First-principles data

We ran r²SCAN+rVV10 on hexagonal CsTa3S6 [P-62m, No. 189] and found that its cell volume (Z = 1) is 254.3 Å³ and its volume per atom is 25.43 Å³.
When orthorhombic CaHoCo2Si4 [Immm, No. 71] is calculated with GGA-PBE, the volume of the conventional unit cell (Z = 4) is 517.1 Å³.
When Li2Sr8O(O2)8 [I4/mmm] is calculated with r2SCAN meta-GGA, the volume of the unit cell is 724.7 Å³ and the number of atoms in the cell is 54.
We ran optB86b-vdW on Ge2Te3 [R-3m] and found that its cell volume (hexagonal axes, 15 atoms) is 406.8 Å³.
When orthorhombic TiMoSi4 [Amm2, No. 38] is calculated with GGA-PBEsol, the conventional cell volume (12 atoms) is 166.2 Å³.
We ran PET-OMat-S (machine-learned potential) on cubic Ru3RhAl4 [Im-3m, No. 229] and found that its unit-cell volume is 216.5 Å³ and its number of formula units Z is 2.
When rhombohedral Y2Ru3Ag [R-3m, No. 166] is calculated with GGA-PBEsol, the unit cell volume (hexagonal axes, 18 atoms) is 320.8 Å³ and the volume per atom is 17.82 Å³.
When Nb5Mo [P4/mmm] is calculated with r²SCAN+SOC, the conventional cell volume is 105.3 Å³ and the number of formula units Z is 1.
When rhombohedral KInSbH [R3m, No. 160] is calculated with r²SCAN+D3(BJ), the volume of the conventional unit cell (hexagonal axes) is 342.9 Å³ and the number of formula units Z is 3.
We ran GGA-PBEsol on epsilon-FeSi-type nickel monosilicide and found that its conventional cell volume (Z = 4) is 89.24 Å³.
We ran optPBE-vdW on rhombohedral Ga7P2Bi2Sb3 [R3m, No. 160] and found that its cell volume (hexagonal axes) is 1200 Å³, its number of formula units Z is 3 and its volume per atom is 28.56 Å³.
When trigonal Al2NP [P3m1, No. 156] is calculated with r2SCAN meta-GGA, the unit cell volume (4 atoms) is 59.94 Å³ and the volume per atom is 14.98 Å³.
We ran r²SCAN+rVV10 on tetragonal K2Zn(N3)N [P4/mmm, No. 123] and found that its cell volume (Z = 4) is 544.6 Å³.
We ran r2SCAN meta-GGA on tetragonal Ti3RuAg4 [P4/mmm, No. 123] and found that its unit cell volume is 130.1 Å³ and its number of formula units Z is 1.
We ran GGA-PBE on MnNiZn2 [P4/mmm] and found that its unit cell volume is 51.54 Å³, its number of formula units Z is 1 and its volume per atom is 12.88 Å³.
We ran r²SCAN+rVV10 on trigonal Tl2SnSb2Te6 [P-3, No. 147] and found that its unit cell volume (Z = 1) is 390.6 Å³.